Task: estimate the r2SCAN + spin-orbit coupling result for I6MnPb2 [P-31m].
Answer: magnetocrystalline anisotropy constant -0.031 MJ/m³ and anisotropy energy E_ani -0.069 meV per magnetic atom